Simulation summary

formula; space group; functional; result
Bi2Sr2Ba2O; I4/mmm; GGA-PBEsol; volume of the unit cell (14 atoms) 475.0 Å³
Sc2Si2O7; P2_1/m; r2SCAN meta-GGA; "cell volume 246.5 Å³; number of atoms in the cell 22"
ZnGe2O5; Cmcm; GGA-PBE; "unit cell volume 357.2 Å³; number of formula units Z 4"
ZnCdTe2; P-4m2; MACE-MPA-0+D3(BJ) (machine-learned potential); "volume of the conventional unit cell 126.9 Å³; number of formula units Z 1"